First-principles data

- AuP (space group P2₁/c): r2SCAN+rVV10 cell volume per atom 22.7 A^3/atom
- MgAl₅ (space group Amm2): r2SCAN density of electronic states at εF 0.37 per eV per atom
- FeRh6Ga (space group C2/m): r2SCAN C46 6.7 GPa
- CaPb₃Br₈ (space group R3̄m): r2SCAN+rVV10 shifted to the HSE06 gap long-wavelength refractive index 2.09, high-frequency dielectric constant ε∞ 4.37, n at 589 nm 2.18, birefringence in the long-wavelength limit 0.084, birefringence at 589 nm 0.095, νd 17